First-principles data

S2Se2TiZr (P2/m); rev-vdW-DF2; unit-cell volume: 263.6 Å³; number of atoms in the cell: 12